DFT results

We ran r²SCAN on MnCoNi2B4 in Pmm2 and found that its net magnetic moment is 2.35 μB per formula unit.